Calculated properties

compound	symmetry	system	method	remark	H2O dissociation barrier relative to the adsorbed molecule at the r2SCAN level [eV]	TS energy for H2O bond scission calculated with the r2SCAN meta-GGA [eV]
Ti4TaN4	I4/m	(001) surface	r2SCAN meta-GGA	on (001), O next to Ta, H to N and Ta	0.57	-0.049